| crystal | space group | theory | phonon mean free path at 50% cumulative lattice thermal conductivity at 300 K (BTE, r2SCAN+U) [nm] | r2SCAN+U BTE 4ph share of heat-carrying phonon scattering at T = 300 K [%] |
|---|---|---|---|---|
| monoclinic Sr₂Y₄Cu₂Fe₂O₁₃ | #15 | r²SCAN+U | 31.5 | 6.7 |